Computed values

According to r2SCAN meta-GGA, hexagonal CrLi₂P₂ (space group #194) has a formation energy per atom of -0.45 eV per atom.